{"compound": "Zr3Ni16Ru4P6", "space_group": "R3m, rhombohedral", "method": "r²SCAN", "unit-cell volume (hexagonal axes) [Å³]": 1067, "number of formula units Z": 3}
{"compound": "NaCaSb", "space_group": "F-43m, cubic", "method": "MS2", "unit-cell volume [Å³]": 398.0, "number of formula units Z": 4, "volume per atom [Å³]": 33.17}
{"compound": "Sc2Ir3Ge", "space_group": "P63/mmc, hexagonal", "method": "r²SCAN", "unit-cell volume [Å³]": 196.1, "number of formula units Z": 2}
{"compound": "Ta9W", "space_group": "Cmme", "method": "r²SCAN", "unit-cell volume [Å³]": 712.4, "number of atoms in the cell": 40}